Simulation summary

Formula & Space group & Functional & Result \\
\hline
rhombohedral ErTlSe2 & R-3m & hybrid DFT (HSE06) & volume of the unit cell (hexagonal axes, Z = 3) 347.1 Å³ \\
Fe5Co3Pt2 & P4/mmm & DFT (LDA) & volume of the unit cell (Z = 1) 115.6 Å³ \\
orthorhombic SrPbGeSe4 & Ama2 & DFT (r2SCAN) & volume of the unit cell (28 atoms) 819.3 Å³ \\
cubic BaMoSe3 & Pm-3m & r2SCAN+rVV10 & volume of the unit cell 126.5 Å³; number of atoms in the cell 5 \\